Formula; Symmetry; System; Theory; Remark; Result
orthorhombic NaLiSe; #62; electron transport; HSE06 + spin-orbit coupling; -; "Seebeck coefficient (1e+18 cm⁻³ doping, 600 K) -404 uV/K; Seebeck coefficient (1e+19 cm⁻³ doping, 600 K) -214 uV/K; Seebeck coefficient (1e+20 cm⁻³ doping, 600 K) -71 uV/K"
monoclinic Cu2CdSnTe3Se; #8; electron transport; r2SCAN + spin-orbit coupling; The undoped crystal's own electrons and holes change the coefficient by 10 μV/K or more up to 10¹⁹ per cm³ at 300 K, up to 10¹⁹ at 600 K and up to 10²⁰ at 900 K, and the second set's often at heavier doping and lower temperature too. Those values hang on the gap, and on giving electrons and holes the same relaxation time. r2SCAN usually makes a gap too narrow. HSE06 gives these bands a gap of 0.51 eV; "maximum PF/τ at 300 K with a Seebeck coefficient of at least 100 μV/K in magnitude 2.3 ×10¹⁰ W/(m K² s); maximum PF/τ at 600 K with a Seebeck coefficient of at least 100 μV/K in magnitude 8.3 ×10¹⁰ W/(m K² s); maximum PF/τ at 900 K with a Seebeck coefficient of at least 100 μV/K in magnitude 16 ×10¹⁰ W/(m K² s)"